First-principles data

PbTl2Se2O8 (space group R-3m); PBEsol (remark: doubtful: two programs disagree under PBEsol); orientationally averaged effective hole mass (harmonic average): 2.554 m0
monoclinic HgCd3Se2STe (space group Cm); HSE03; orientationally averaged effective hole mass (harmonic average): 0.220 m0; isotropic shear modulus μ (Hill approximation): 15.82 GPa; modulus of elasticity (Hill average): 42.72 GPa; highest phonon frequency at q = 0 for the cell used in the calculation: 248.1 cm-1; isotropic Poisson ratio (VRH): 0.351; speed of sound (longitudinal, polycrystalline): 3.394 km s⁻¹
orthorhombic hafnium titanium oxide (HfTi3O8) (space group Immm), +1.6% uniaxial deformation along [100]; PBEsol; orientationally averaged effective hole mass (harmonic average): 2.096 m0; strain energy Es: 3.231 meV/atom; σ_uniaxial (tensile > 0): 5.907 GPa
tetragonal Al2GaP2Sb (space group I-4m2); LDA; orientationally averaged effective hole mass (harmonic average): 0.213 m0